First-principles data

Ag₄TiTe₄ [I-42m, No. 121] / r2SCAN / unit cell volume (18 atoms) 530.2 Å³
magnesium zirconate [R3c, No. 161] / MS-B86bl / unit cell volume (hexagonal axes, 30 atoms) 352.3 Å³ / volume per atom 11.74 Å³
Na₆TlSr₁₈Ru₅O₃₆ [P-3, No. 147] / r2SCAN / unit cell volume (66 atoms) 936.5 Å³
ordered GaP₀.₅As₀.₅ [P-4m2, No. 115] / GFN1-xTB (tight binding) / unit cell volume 185.7 Å³ / number of atoms in the cell 8